Calculated properties

| Crystal | Symmetry | Theory | Result |
|---|---|---|---|
| GaInSr2S5 | Cmc2_1, No. 36 | r²SCAN | electron Frohlich coupling 1.99; electron polaron binding 58 meV; electron polaron mass 0.71 m_e; hole Frohlich coupling 3.06; hole polaron binding 91 meV; hole polaron mass 2.8 m_e |
| MgZnSeS | R3m | r²SCAN | electron Frohlich coupling 0.585; electron polaron binding 24 meV; electron polaron mass 0.20 m_e; hole Frohlich coupling 1.24; hole polaron binding 51 meV; hole polaron mass 1.0 m_e |
| Ag2CuPO4 | P1 | r²SCAN | electron Frohlich coupling 2.54; electron polaron binding 88 meV; electron polaron mass 1.7 m_e; hole Frohlich coupling 4.25; hole polaron binding 152 meV; hole polaron mass 9.2 m_e |
| PtZn2O4 | P4_322, No. 95 | r²SCAN | electron Frohlich coupling 1.61; electron polaron binding 86 meV; electron polaron mass 1.5 m_e; hole Frohlich coupling 2.85; hole polaron binding 156 meV; mean longitudinal polar phonon 53 meV |